Computed values

## YZrAs(100) surface (P4/nmm), thickness t = 4.1 Å
MS0 results
remark: doubtful: it includes the strain energy of another functional's geometry
surface energy: 1.39 J/m²

## Ru2CoAl2 (I4/mmm), (001) surface, 14.0 Å film
HISS results
remark: doubtful: it includes the strain energy of another functional's geometry
surface energy: 1.31 J/m²

## Ag13Ta12N11(0001) surface (P-6m2)
DFT (r2SCAN) results
surface energy: 0.88 J/m²

## 27R-SiC(0001) surface
r2SCAN+rVV10 results
remark: may be polar
surface energy: 4.52 J/m²
experimental value: SiC (phase not stated): mean surface energy = 2.8 J/m² (ceramic)

## Sr3GeO(121) surface (Pnma)
r2SCAN+rVV10 results
surface energy: 0.80 J/m²

## ScAg4(121) surface (I4/m), ScAg4 termination above ScAg4
DFT (r2SCAN) results
surface energy: 1.21 J/m²

## Mg2Ni7 (C2/m), (13-1) surface
DFT (PBEsol) results
surface energy: 2.12 J/m²

## Mo2AsTe4(0001) surface (P-3m1)
r2SCAN+rVV10 results
surface energy: 0.20 J/m²